With r²SCAN+U, with HSE06's ε∞, we obtain for Gd3CuO6 in Cmmm a highest zone-centre phonon wavenumber with the longitudinal-optical (LO) correction of 664 cm-1.